Formula, Symmetry, Case, Functional, Remark, Result
LuO₃, Cmcm, ε_biax = -1% in the (001) plane, r2SCAN+rVV10, -, mean density of states in a window of roughly ±0.2 eV centred on E_F 1.040 states/eV per atom; ΔE vs. the undeformed cell 0.339 meV atom⁻¹; mean in-plane stress (negative in compression) -0.855 GPa
Sr2Pd5Cu2Bi, P4/mbm, -, r²SCAN, -, g(E_F) 0.20 per eV per atom
Pr₂O₂Te, I4/mmm, O vacancy, DD-RSH-CAM, further charges may be stable; 4f levels left out, (2+/1+) charge transition level above the VBM 0.77 eV; (2+/1+) charge transition level below the CBM 1.89 eV; (1+/0) charge transition level above the VBM 1.72 eV; (1+/0) charge transition level below the CBM 0.95 eV
Sr₃PbCl₈, I4/mmm, -, r2SCAN with spin–orbit coupling, -, VB spin splitting 0.00 meV; VB spin-splitting coefficient α 0.00 eV Å; conduction-band spin splitting Δ_c 0.00 meV; spin-splitting coefficient α_CB 0.00 eV Å